Q: What does PBEsol+DMFT give for Nb15In (space group Pm-3m) (+4.5% shear strain between [001] and [110])?
A: The Sommerfeld coefficient is 48.80 mJ/(mol K²).

Task: estimate the DFT-r2SCAN result for Zr₂Sn (space group #62).
Answer: E_above_hull 35 meV per atom, cohesive energy per atom 5.41 eV atom⁻¹, D(E_F) 0.78 per eV per atom, bare Sommerfeld coefficient 5.49 mJ/(mol K²), theoretical density 7.46 g/cm3 and SOC-corrected formation energy -0.529 eV atom⁻¹